{"formula": "ordered BaMg₂Ge₀.₅Si₁.₅", "sg": "P4̄m2, no. 115", "xc": "r²SCAN", "avg. Bader vol. (Ba) [Å^3]": 27.9, "avg. Bader vol. (Mg) [Å^3]": 7.3, "avg. Bader vol. (Ge) [Å^3]": 33.9, "avg. Bader vol. (Si) [Å^3]": 41.6}
{"formula": "Pd₂Ca₅Si", "sg": "I4/mcm, no. 140", "xc": "r²SCAN", "avg. Bader vol. (Ca) [Å^3]": 16.7, "avg. Bader vol. (Pd) [Å^3]": 36.9, "avg. Bader vol. (Si) [Å^3]": 52.6}